First-principles data

r2SCAN+U gives Li3FeCO7P (P21/m, no. 11) a Curie-Weiss temperature θ_CW of -11 K.
r2SCAN+rVV10 predicts that C24H34CoN2O10 (P-1, no. 2) has a Curie-Weiss temperature θ_CW of -0.16 K.
r2SCAN+rVV10 gives TiAlBa2Te5 (Cmc21, no. 36) a Curie-Weiss temperature θ_CW of 118 K.
r2SCAN+rVV10 predicts that C5H4CoNO3P (P21/c, no. 14) has a Curie-Weiss temperature θ_CW of -4.8 K.